{"formula": "YHBrI", "sg": "P63mc, hexagonal", "case": "atomically thin sheet, thickness of 4 layers", "xc": "r2SCAN+D3(BJ)", "energy of cleavage [J m⁻²]": 0.25}
{"formula": "La2YSb2", "sg": "P4/mbm", "case": "neutral C interstitial, 30-atom cell", "xc": "HSE06 hybrid DFT", "near-Fermi-level density of states (DOS, window half-width ≈ 0.4 eV) [states/eV per atom]": 0.553}
{"formula": "Ca2HfNbN4", "sg": "P2/m, monoclinic", "xc": "r2SCAN meta-GGA", "occupation n_5d per Hf atom": 2.1, "band center ε_5d − EF of occupied Hf states [eV]": -4.58, "occupation n_4d per Nb atom": 3.1, "band center ε_4d − EF of occupied Nb states [eV]": -4.53, "occupation n_2p per N atom": 4.4, "band center ε_2p − EF of occupied N states [eV]": -4.12}
{"formula": "1T-ZrS2", "case": "n-type conduction", "xc": "r2SCAN + spin-orbit coupling", "remark": "The undoped crystal's own electrons and holes change the coefficient by 10 μV/K or more up to 10¹⁸ per cm³ at 900 K, and the second set's often at heavier doping and lower temperature too. Those values hang on the gap, and on giving electrons and holes the same relaxation time. r2SCAN usually makes a gap too narrow. HSE06 gives these bands a gap of 1.66 eV", "maximum power factor per unit relaxation time (PF/τ) for Seebeck magnitudes ≥ 100 μV/K at 300 K [×10¹⁰ W/(m K² s)]": 22}
{"formula": "MgAl2Te4", "sg": "R-3m, rhombohedral", "xc": "rev-vdW-DF2", "computed band gap [eV]": 0.61}
{"formula": "Cu2MgV2O8", "sg": "C2/m, monoclinic", "xc": "r2SCAN meta-GGA", "energy above the hull (EAH) [meV/atom]": 27, "cohesive energy (E_coh) [eV per atom]": 5.27, "theoretical density [g/cm3]": 4.35}
{"formula": "NbOI3", "sg": "C2, monoclinic", "xc": "r2SCAN+rVV10 and r2SCAN", "remark": "signs depend on the cell's orientation", "e34 [C/m²]": -0.03, "e36 [C/m²]": 0.00}
{"formula": "In2SnTe2", "sg": "C2/m, monoclinic", "xc": "r2SCAN+rVV10", "PDOS(EF) of indium 5s orbitals per eV per atom of In": 0.010, "PDOS(EF) of indium 5p orbitals per eV per atom of In": 0.013, "PDOS(EF) of tin 5s orbitals per eV per atom of Sn": 0.004, "PDOS(EF) of tin 5p orbitals per eV per atom of Sn": 0.014, "PDOS(EF) of tellurium 5s orbitals per eV per atom of Te": 0.002, "PDOS(EF) of tellurium 5p orbitals per eV per atom of Te": 0.011}